| compound | symmetry | method | remark | result |
|---|---|---|---|---|
| B1 SrO | - | r2SCANh | - | unit-cell volume (8 atoms) 136.7 Å³ |
| tetragonal PdPb₂ | I4/mcm | GGA-PBEsol | - | unit cell volume 275.0 Å³; number of atoms in the cell 12; volume per atom 22.92 Å³ |
| orthorhombic NaCuPt₂O₆ | Cmmm | r2SCAN+U | - | conventional cell volume 225.4 Å³; number of atoms in the cell 20; volume per atom 11.27 Å³ |
| wurtzite CdS | - | PBE+D3(BJ) | - | unit cell volume 99.80 Å³; number of formula units Z 2 |
| orthorhombic CsRbLi₄BiSb | Pmm2 | r²SCAN | - | volume of the unit cell (Z = 1) 254.4 Å³; volume per atom 31.81 Å³ |
| MgAs2Cl2 | P-3m1 | r2SCAN+rVV10 | - | unit cell volume 120.2 Å³; number of atoms in the cell 5 |
| triclinic MgBi₂F₁₂ | P1̄ | LDA | - | volume of the conventional unit cell (Z = 1) 184.4 Å³ |
| SmNbB4 | P6/mmm | r²SCAN | - | unit cell volume 64.62 Å³; number of formula units Z 1 |
| FeNiSi8 | Cmmm | SevenNet-0 (machine-learned potential) | - | volume of the unit cell (20 atoms) 287.6 Å³ |
| tetragonal RbLaRu₄As₄ | P4/mmm | r²SCAN | - | volume of the conventional unit cell (10 atoms) 211.9 Å³ |
| trigonal BS | P3̄m1 | rev-vdW-DF2 | - | unit-cell volume (Z = 2) 55.13 Å³ |
| tetragonal Mn₂FeAl | P4/mmm | HSE | doubtful: it relaxed to a cell whose proportions differ from the given one's by over 8% | cell volume (Z = 1) 60.12 Å³; volume per atom 15.03 Å³ |
| tetragonal LaY₃AgAu | I4/mmm | r²SCAN | - | conventional cell volume 661.8 Å³; number of atoms in the cell 24 |
| parakeldyshite (Na₂ZrSi₂O₇) | - | r²SCAN | - | cell volume V (Z = 2) 298.3 Å³; volume per atom 12.43 Å³ |
| trigonal SnGe | P3m1 | GFN1-xTB (tight binding) | - | unit cell volume (6 atoms) 171.5 Å³ |
| tetragonal Cd₃MnTe₄ | I4̄2m | r2SCAN+rVV10 | - | unit cell volume 539.0 Å³; number of atoms in the cell 16; volume per atom 33.69 Å³ |
| tetragonal Ba₁₀CuB₅N₁₂ | I4̄2m | r²SCAN | - | unit cell volume (112 atoms) 2229 Å³ |
| ScAg2 | I4/mmm | revTPSS | - | volume of the conventional unit cell (Z = 2) 108.7 Å³ |
| orthorhombic KCu₂VS₄ | Ama2 | r²SCAN | - | unit cell volume (Z = 4) 708.5 Å³; volume per atom 22.14 Å³ |
| hexagonal AlP | P6̄m2 | LDA | - | volume of the conventional unit cell (4 atoms) 78.03 Å³ |
| CdIn2S4 | I-42m | r²SCAN | - | volume of the conventional unit cell (14 atoms) 363.6 Å³ |
| cubic CoIrBeSi | F4̄3m | r²SCAN | - | unit-cell volume (Z = 4) 172.8 Å³ |
| C14 NbCr₂ | - | GGA-PBEsol | - | volume of the unit cell 162.4 Å³; number of atoms in the cell 12 |
| tetragonal CaC₄O₄ | I4₁/amd | r²SCAN | - | volume of the unit cell 486.0 Å³; number of formula units Z 4; volume per atom 13.50 Å³ |
| RhAs2 | Pa-3 | GGA-PBEsol | - | unit cell volume 206.8 Å³; number of formula units Z 4; volume per atom 17.23 Å³ |
| hexagonal close-packed Zn | - | GGA-PBEsol | - | cell volume 28.71 Å³; number of atoms in the cell 2 |
| monoclinic Sr₆Ag₃AlSn₂ | C2 | HSE | - | volume of the conventional unit cell (24 atoms) 809.3 Å³; volume per atom 33.72 Å³ |
| hexagonal TiS₂ | P6₃/mmc | optB86b-vdW | - | unit-cell volume (Z = 2) 110.9 Å³ |
| tetragonal SnZn₃Se₄ | I4/mmm | GGA-PBEsol | - | volume of the conventional unit cell 324.0 Å³; number of formula units Z 2; volume per atom 20.25 Å³ |
| Cd5HgO6 | C2/m | r2SCAN+D3(BJ)-ATM | - | unit-cell volume 315.5 Å³; number of atoms in the cell 24 |
| tetragonal Hf₂TiFe₃ | P4/mmm | r²SCAN | - | volume of the conventional unit cell (Z = 1) 87.12 Å³ |
| trigonal MgHg₅SeTe₅ | P3m1 | LDA | - | volume of the conventional unit cell 387.4 Å³; number of formula units Z 1 |